Computed values

Boltzmann equation in r2SCAN+rVV10 predicts that cubic CuAt [No. 216] (temperature: 300) has an average phonon linewidth-to-frequency ratio at 300 K from the Boltzmann transport equation with r2SCAN of 5.02 %.
r2SCAN shifted to the HSE06 gap gives α-Zr2O(PO4)2 [C2/m] a refractive index for 589 nm light polarised at an angle of 61° to the a-axis of 1.77, a refractive index at 19° from [001] at a wavelength of 589 nm of 1.78 and a n$_{b}$(589 nm) of 1.79.
r²SCAN predicts that monoclinic nickel arsenide (Ni$_{5}$As$_{3}$) [No. 15] has an atomic volume of 13 Å3/atom.
GGA-PBEsol predicts that tetragonal zirconium indium silicide (Zr$_{3}$In$_{2}$Si) [No. 123] (at the lattice parameters of Zr$_{3}$In$_{2}$Al) has a ρ$_{0}$ × λ (∥ c) of 54.07 10⁻¹⁶ Ω m².
r2SCAN+U shifted to the HSE06 gap gives triclinic cobalt pyroborate (Co$_{2}$B$_{2}$O$_{5}$) [No. 2] a long-wavelength index of refraction of 1.78, an ion-clamped dielectric constant of 3.15, a refractive index at 589 nm of 1.80, a birefringence in the long-wavelength limit of 0.084, an optical anisotropy Δn (589 nm) of 0.089 and a V$_{d}$ of 49. Measurements on it find a refractive index of 1.86 (at 589 nm, greatest principal value).
r²SCAN gives orthorhombic CaFeOSe [No. 36] an elastic stiffness constant C$_{44}$ of 23.7 GPa, an elastic stiffness constant C$_{55}$ of 27.0 GPa and an elastic stiffness constant C$_{66}$ of 43.0 GPa.
r2SCAN+U gives Sr7Mn4O15 [P21/c] (remark: without LO-TO splitting) a highest phonon wavenumber at q = 0 (without LO–TO splitting) of 816 cm^-1.
r2SCAN+D3(BJ) gives triclinic C$_{30}$H$_{32}$N$_{2}$O$_{2}$ [No. 2] (P = 2 GPa) (remark: doubtful: two programs disagree under rVV10) a unit-cell parameter b of 7.908 Å and a volume change of -10.22 %.
vdW-DF-cx gives tetragonal intermetallic MgIn$_{2}$ [No. 139] (+4.5% strain applied along the [110] axis) (remark: doubtful) a ΔE vs. the undeformed cell of 3.145 meV/atom.
r²SCAN predicts that cubic rubidium palladium fluoride (Rb$_{2}$PdF$_{6}$) [No. 225] has an occupation n_4p per Rb atom of 6.0, a centroid of the occupied Rb 4p PDOS (E$_{VBM}$ = 0) of -7.33 eV, an occupation n_4d per Pd atom of 7.6, a centroid of the occupied Pd 4d PDOS (E$_{VBM}$ = 0) of -3.14 eV, an occupation n_2p per F atom of 5.6 and a centroid of the occupied F 2p PDOS (E$_{VBM}$ = 0) of -2.29 eV.
r²SCAN gives tetragonal AgAlSiS$_{4}$ [No. 82] (at 300 kelvin) a phonon frequency below which 50% of the heat is carried of 26 cm^-1 and a phonon frequency below which 90% of the heat is carried of 124 cm^-1.
r²SCAN predicts that the (100) surface of Ga3AlP4 [P-43m] (ending in half a plane of Ga over 2 P) has an outward displacement of the outermost Ga atoms relative to the slab centre of -1.09 Å.